Task: estimate the r2SCAN with HSE06 band edges result for an Al-for-Mg substitution in MgZrN₂ (magnesium zirconium nitride) (I4₁/amd) (in the growth that favours it most).
Answer: energy of formation for net charge +1 with the electron chemical potential at the VBM -0.56 eV and energy of formation for net charge 0 with the electron chemical potential at the VBM 1.03 eV

Q: What does r2SCAN+rVV10 with HSE06 band edges give for interstitial H in BaAsSe3 (P21/c) (in the growth that favours it most)?
A: The energy of formation for net charge +1 with the electron chemical potential at the VBM is 0.17 eV, the energy of formation for net charge 0 with the electron chemical potential at the VBM is 1.65 eV and the energy of formation for net charge -1 with the electron chemical potential at the VBM is 2.91 eV.

Q: What does r2SCAN with HSE06 band edges give for a La-for-Sr substitution in calcium ferrite-type strontium scandate (in the growth that favours it most) (remark: further charges may be stable)?
A: The energy of formation for net charge +1 with the electron chemical potential at the VBM is -4.07 eV.

Q: What does r2SCAN with HSE06 band edges give for a Li interstitial defect in AuOF (R3̄) (in equilibrium with the phases into which the crystal would decompose) (remark: further charges may be stable)?
A: The energy of formation for net charge +1 with the electron chemical potential at the VBM is -0.89 eV.

Task: estimate the r2SCAN with HSE06 band edges result for B vacancy in BaGa(BO3)F2 (P63/m) (in the growth that favours it most) (remark: further charges may be stable).
Answer: energy of formation for net charge +3 with the electron chemical potential at the VBM 0.57 eV, energy of formation for net charge +2 with the electron chemical potential at the VBM 0.48 eV, energy of formation for net charge +1 with the electron chemical potential at the VBM 2.25 eV, energy of formation for net charge 0 with the electron chemical potential at the VBM 5.30 eV, energy of formation for net charge -1 with the electron chemical potential at the VBM 8.17 eV and energy of formation for net charge -2 with the electron chemical potential at the VBM 12.36 eV

Task: estimate the r2SCAN+rVV10 with HSE06 band edges result for an O-for-S substitution in Ba₃ThSe₅S₂ (Imm2) (in the growth that favours it most) (remark: further charges may be stable).
Answer: energy of formation for net charge +2 with the electron chemical potential at the VBM 2.80 eV, energy of formation for net charge +1 with the electron chemical potential at the VBM 2.21 eV and energy of formation for net charge 0 with the electron chemical potential at the VBM 2.38 eV

Task: estimate the r2SCAN with HSE06 band edges result for S on Cd's site in Mg2CdS3 (Fdd2) (in the growth that favours it most).
Answer: energy of formation for net charge +3 with the electron chemical potential at the VBM 0.95 eV, energy of formation for net charge +2 with the electron chemical potential at the VBM 0.67 eV, energy of formation for net charge +1 with the electron chemical potential at the VBM 1.07 eV, energy of formation for net charge 0 with the electron chemical potential at the VBM 2.16 eV, energy of formation for net charge -1 with the electron chemical potential at the VBM 4.48 eV and energy of formation for net charge -2 with the electron chemical potential at the VBM 6.93 eV

Task: estimate the r2SCAN+rVV10 with HSE06 band edges result for a H interstitial defect in BaPdTe (barium palladium telluride) (I4₁md) (in the growth that favours it most).
Answer: energy of formation for net charge +1 with the electron chemical potential at the VBM 1.20 eV, energy of formation for net charge 0 with the electron chemical potential at the VBM 1.12 eV and energy of formation for net charge -1 with the electron chemical potential at the VBM 1.14 eV

Q: What does r2SCAN+rVV10 with HSE06 band edges give for a F-for-Se substitution in zinc-blende magnesium selenide (F4̄3m) (in the growth that favours it most)?
A: The energy of formation for net charge +1 with the electron chemical potential at the VBM is -0.82 eV.

Task: estimate the r2SCAN with HSE06 band edges result for a K-for-Ba substitution in NaBa₃TaO₆ (sodium barium tantalum oxide) (R3̄c) (in the growth that favours it most).
Answer: energy of formation for net charge +1 with the electron chemical potential at the VBM 0.48 eV and energy of formation for net charge -1 with the electron chemical potential at the VBM 1.87 eV

Task: estimate the r2SCAN with HSE06 band edges result for a Ba vacancy in BaDy₂PdO₅ (barium dysprosium palladium oxide) (P4/mbm) (in the growth that favours it most) (remark: further charges may be stable).
Answer: energy of formation for net charge -1 with the electron chemical potential at the VBM 3.72 eV and energy of formation for net charge -2 with the electron chemical potential at the VBM 4.57 eV

Task: estimate the r2SCAN+rVV10 with HSE06 band edges result for an O-for-Bi substitution in BaMg₂Bi₂ intermetallic (P3̄m1) (in the growth that favours it most).
Answer: energy of formation for net charge +1 with the electron chemical potential at the VBM 2.29 eV, energy of formation for net charge 0 with the electron chemical potential at the VBM 2.81 eV and energy of formation for net charge -1 with the electron chemical potential at the VBM 3.73 eV